Calculated properties

Crystal, Space group, Case, Functional, Remark, Result
Ba1 Ga1 I1 O6, #149, -, r2SCAN, -, bulk over shear modulus 2.24; longitudinal sound speed 5.42 km/s; transverse sound speed 2.87 km/s; mean sound speed 3.20 km/s; Debye temperature 387 K; minimum lattice thermal conductivity 1.0 W/(m K)
ordered In0.25Al0.75Sb, #121, -, PBEsol, doubtful, static dielectric constant 14.6
Al2 B1 Fe5(411) surface, #140, -, r2SCAN, -, work function 4.49 eV
BaAcMnS4, Cmcm, -, HSE06, -, calculated band gap 0.00 eV
FeSi-type rhenium monosilicide, -, -, PBEsol, -, bulk modulus 269 GPa
LiMnF4·H2O, #62, -, r2SCAN+U, -, isochoric specific heat at 298 K 1.03 J/(g K)
Cd1 O4 Pu1, #65, -, r2SCAN, -, hole mass (along c) 0.78 m_e; hole mass (along b) 30 m_e; hole mass (along a) 31 m_e
I1 Nb1 Se1, #160, -, HSE06, -, calculated least direct gap 1.33 eV
magnesium carbonate (MgCO3), #150, -, r2SCAN, -, electron density of states mass 1.1 m_e; effective density of conduction states at 300 K 3e+19 per cm³; distance to the next conduction band 0.21 eV; hole mass 3.4 m_e; hole density of states mass 15 m_e; effective density of valence states at 300 K 1.5e+21 per cm³
Tl2Cu2Zr3S8, C2/m, -, r2SCAN with spin–orbit coupling, -, r2SCAN gap with the coupling 1.00 eV
Ru4Zn2SnGe, P4/mmm, -, PBEsol, -, density of states within about 0.2 eV of the Fermi level 1.007 states/eV per atom; shear modulus (Hill average) 94.34 GPa; Young's modulus (Hill average) 247.4 GPa; elastic constant C11 360.0 GPa; elastic constant C12 119.6 GPa; elastic constant C13 175.7 GPa
Cu1 Ni2 Sc4, #166, -, r2SCAN, -, plasma frequency 3.59 eV; rms Fermi velocity 3.52 ×10⁵ m/s; resistivity times mean free path 14.1 ×10⁻¹⁶ Ω m²; lowest plasma frequency 3.54 eV; highest plasma frequency 3.68 eV; resistivity times mean free path along best axis 13.1 ×10⁻¹⁶ Ω m²
Fe8 Ga1, #139, -, r2SCAN+DMFT at 600 K with a fixed double counting, -, "magnetic ions' share of the states at the poorer edge of the gap by DMFT, taken as 0 if there is no gap or a wide band sets it 0.00 %"
ordered Sr0.25Ca0.75Ni2, #160, -, r2SCAN, -, magnetisation 0.091 T; spin polarisation at Fermi level -17 %
RbF2, I4/mmm, -, r2SCAN, -, calculated least direct gap 2.44 eV
Ti3Mn, P4/mmm, -, r2SCAN, -, reflectance (450 nm) 56 %; reflectance (550 nm) 54 %; reflectance (633 nm) 51 %; reflectance (650 nm) 51 %
Ga1 Pb1 Rh2 Y1, #129, -, r2SCAN, -, volume 20.0 Å³/atom
Ca2 Ge3 Ir4 Sb1, #115, -, r2SCAN, -, interband ε2 (3 eV) 9.7; interband ε2 (5 eV) 6.5
Fe1 Pt2 Zn1, #139, -, r2SCAN, -, unscreened plasma energy of free electrons 5.72 eV; least unscreened plasma energy over polarisations 5.16 eV; sunlight absorbed by an opaque piece 41 %; daylight through a 10 nm film 19 %; width of hyperbolic range 0.00 eV; mean interband ε2 from 800 to 2500 nm 23
fluorite-type radium difluoride, -, -, r2SCAN+U, -, net magnetic moment 0.00 μB/atom
Mg4Zr13O30, P-1, temperature: 300, Boltzmann equation in r2SCAN, -, "mean lattice thermal conductivity in r2SCAN at 300 K 1.5 W/(m K); lattice thermal conductivity in its worst direction at 300 K by the Boltzmann equation in r2SCAN 1.32 W/(m K); ratio of the best direction's lattice thermal conductivity to the worst's at 300 K by the Boltzmann equation in r2SCAN 1.32; mean width of the phonons, as a share of their frequency, at 300 K by the Boltzmann equation in r2SCAN 7.25 %; share of the lattice thermal conductivity that is tunnelling between modes at 300 K by the Boltzmann equation in r2SCAN 68.55 %"
SrPt3As, I4mm, -, r2SCAN, -, unscreened plasma energy of free electrons 3.51 eV; least unscreened plasma energy over polarisations 3.29 eV; lowest plasmon 10.04 eV; plasmonic quality −ε1/ε2 at 633 nm 0.07; sunlight absorbed by an opaque piece 44 %; daylight through a 10 nm film 28 %
xenotime erbium(III) phosphate, -, -, r2SCAN+D4, the highest polar mode's, TO phonon at Γ 1070 cm⁻¹
Na1 O8 Sb5, #2, -, r2SCAN, -, "electrons per atom (filled shells, Sb 5s) 1.5; band centre from the valence band top (filled shells, Sb 5s) -6.27 eV; electrons per atom (filled shells, Sb 5p) 1.6; band centre from the valence band top (filled shells, Sb 5p) -3.56 eV; electrons per atom (filled shells, O 2p) 5.0; band centre from the valence band top (filled shells, O 2p) -3.16 eV"
B8 Lu1 Sc3, #191, -, PET-OMat-S (machine-learned potential), -, volume 10.4 Å³/atom
rubidium fluoroborate (RbBF4), #62, -, r2SCAN, -, energy above hull 0.0 meV/atom; cohesive energy 5.00 eV/atom; density 3.15 g/cm³
MAX-phase Zr2InN, -, -, r2SCAN, -, phonon-limited resistivity at 300 K 31.0 μΩ cm
Pm-3m RuAl(110) on P63/mmc Tm(0001), -, -, r2SCAN+rVV10, -, work of separation 4.02 J/m²; shortest distance across 2.69 Å; contact potential 1.43 eV
ordered Sr0.5Ca0.5La, #160, -, r2SCAN, -, colour CIELAB (L*) 81; colour CIELAB (a*) 1; colour CIELAB (b*) 0.00; colour CIELAB (C*) 1
ordered Ba3Sb0.5P1.5, #11, -, r2SCAN+rVV10, -, energy above hull 17 meV/atom; cohesive energy 3.93 eV/atom; density 4.34 g/cm³; formation energy with spin-orbit coupling -1.254 eV/atom
TiP-type zirconium monoarsenide, -, pressure: 10 GPa, LDA, -, density of states within about 0.2 eV of the Fermi level 0.265 states/eV per atom
Ge3 La6 Se2 Te1, #12, -, r2SCAN+rVV10, -, "band centre from the Fermi level (filled shells, Ge 4p) -0.78 eV; electrons per atom (filled shells, Te 5s) 1.6; band centre from the Fermi level (filled shells, Te 5s) -11.31 eV; electrons per atom (filled shells, Te 5p) 4.5; band centre from the Fermi level (filled shells, Te 5p) -3.08 eV; electrons per atom (filled shells, Se 4p) 4.6"